First-principles data

InZr3N2 [P63/mmc]
functional: r2SCAN
E_hull: 26 meV atom⁻¹
atomisation energy per atom: 6.28 eV per atom
total density of states (TDOS) at E_F: 0.48 per eV per atom
band value of the electronic specific heat coefficient: 6.84 mJ/(mol K²)
D_calc: 7.39 g/cc